Computed values

Calculations on Al2 Ge1 N4 Zn1 (space group P4̄2m) with r2SCAN yield an E_form of -0.95 eV/atom. Calculations on Au1 Sn1 (space group R3̄m) with PET-MAD-S 1.6 (machine-learned potential) yield an incompressibility of 66 GPa.